{"formula": "tetragonal Ba4Zr3TiO12", "sg": "P4/mmm, tetragonal", "xc": "MPB, on r2SCAN with the gap of HSE06", "minimum waveguide pitch (two guides, λ = 532 nm) [nm]": 834}